{"compound": "InNbO₄", "space_group": "Pnc2", "method": "DFT (r2SCAN)", "lowest zone-center optical phonon frequency (negative if imaginary) [1/cm]": 128.1, "average high-frequency dielectric constant": 4.822, "n_avg (long-wavelength limit, mean over directions)": 2.196}
{"compound": "LaHCl₂", "space_group": "P6₃/mmc", "method": "optB88-vdW", "lowest zone-center optical phonon frequency (negative if imaginary) [1/cm]": 28.71}
{"compound": "ordered PtSi₀.₂₅Ge₀.₇₅", "space_group": "Pmm2", "method": "SevenNet-l3i5 (machine-learned potential)", "remark": "doubtful: it relaxed to a cell whose proportions differ from the given one's by over 8%", "lowest zone-center optical phonon frequency (negative if imaginary) [1/cm]": -49.76}
{"compound": "Li₂Pb", "space_group": "Cmcm", "method": "MACE-MPA-0 (machine-learned potential)", "lowest zone-center optical phonon frequency (negative if imaginary) [1/cm]": 31.85}